Computed values

* La5Si3O13 (P63/m): r2SCAN electrons per atom (filled shells, O 2p) 4.9, band centre from the valence band top (filled shells, O 2p) -7.24 eV
* Mg5NiIn (P4/mmm), +1.5% biaxial strain in the (001) plane: N12 density of states within about 0.2 eV of the Fermi level 0.382 states/eV per atom, mean in-plane stress, positive in tension 1.020 GPa
* Zr6Os7Al16 (Fm-3m): r2SCAN shear modulus 77.6 GPa, Young's modulus 202 GPa, Poisson ratio 0.30, density 8.21 g/cm³, hydrostatic bulk modulus 170 GPa, universal anisotropy index 1.2
* Ti6PdGe (Pm-3): r2SCAN states at the Fermi level per eV per atom of its element (Ti 3d) 1.22, states at the Fermi level per eV per atom of its element (Pd 4d) 0.13, states at the Fermi level per eV per atom of its element (Ge 4s) 0.014, states at the Fermi level per eV per atom of its element (Ge 4p) 0.18
* ScRh3(111)/BeO(0001)A stack: r²SCAN+rVV10 with HSE06 band edges (remark: this method failed a lab check: a barrier's change between two metals on one substrate) electron barrier 5.50 eV, hole barrier 4.10 eV
* CaMn4O8 (C2/m): r²SCAN+U hole mass (at 7° from a) 0.94 m_e, hole mass (along b) 2.5 m_e, hole mass (at 7° from the normal to the ab plane) 7.5 m_e
* CrAsS (P213): HSE06 theoretical band gap 1.82 eV
* monoclinic SrAl2O4, point defect H_i: DD-RSH-CAM transition level above valence band (+1/-1) 5.89 eV, transition level below conduction band (+1/-1) 2.40 eV
* ZnP2 (Pna21), at 300 K: r2SCAN frequency below which heat is carried (50%) 47 cm-1, frequency below which heat is carried (90%) 88 cm-1
* LaMg9Zn3 (C2/m): r2SCAN volume 21.2 Å³/atom
* LaNiIr (Imma): r2SCAN states at Fermi level with spin-orbit coupling 0.65 per eV per atom, cohesive energy with spin-orbit coupling 5.50 eV/atom
* tetragonal HfO2(001)/cubic C(100) heterointerface: r²SCAN+rVV10 with HSE06 band edges valence offset (film less substrate) -3.77 eV, conduction offset (film less substrate) -2.77 eV; vs observed: C on HfO2: Schottky barrier for electrons = 2.05 eV (graphene contact); the interface of C with HfO2: valence band offset = 2.6 eV (C's edge is the higher, 120 C ALD film on H-terminated diamond)
* VFeCoGa (F-43m): r2SCAN (remark: doubtful) lowest optical phonon at the zone centre (negative if imaginary) 217.7 cm⁻¹
* C16H12FNO3 (P-1): r²SCAN+rVV10 mean Bader basin volume (C) 9.5 Å³, mean Bader basin volume (H) 5.6 Å³, mean Bader basin volume (O) 16.6 Å³, mean Bader basin volume (N) 14.4 Å³, mean Bader basin volume (F) 16.6 Å³
* Ca2In (Pnma): r2SCAN bulk modulus 30 GPa
* CuPtCo2O4 (P2/m), 1 + 1 superlattice: vdW-DF3-opt2 density of states within about 0.4 eV of the Fermi level 0.367 states/eV per atom
* rocksalt InSe (Fm-3m), +3% uniaxial strain along [001], other dimensions held: PBEsol lowest optical phonon at the zone centre (negative if imaginary) 58.12 cm⁻¹
* LiNb2O5 (Cmcm): r2SCAN vibrational free energy (50 K) 67 meV/atom, vibrational free energy (100 K) 66 meV/atom, vibrational free energy (200 K) 58 meV/atom, vibrational free energy (298 K) 43 meV/atom, vibrational free energy (600 K) -40 meV/atom, vibrational free energy (1000 K) -205 meV/atom
* TiRh6Al (P4/mmm): r2SCAN interband ε2 (3 eV) 24, interband ε2 (5 eV) 6.5
* Hf6RuTe2 (P-62m): r2SCAN volume 20.9 Å³/atom
* CaCrBr6 (R-3): LDA density of states within about 0.2 eV of the Fermi level 0.602 states/eV per atom, spin polarisation near the Fermi level 89.69 %, largest spin moment on one atom 2.348 μB
* Ta4FeCu3 (P4/mmm): PBEsol+DMFT largest lasting moment of a d shell in the paramagnet 0.416 μB, largest instantaneous moment of a d shell 1.754 μB, mass enhancement of the quasiparticles 1.094
* Na3OCl (Pm-3m): r2SCAN shear modulus 25.7 GPa, Young's modulus 62.7 GPa, Poisson ratio 0.22, density 2.24 g/cm³, hydrostatic bulk modulus 37.3 GPa, universal anisotropy index 0.25
* Ti2Te (P63/mmc): MACE-MPA-0 (machine-learned potential) lowest optical phonon at the zone centre (negative if imaginary) 65.07 cm⁻¹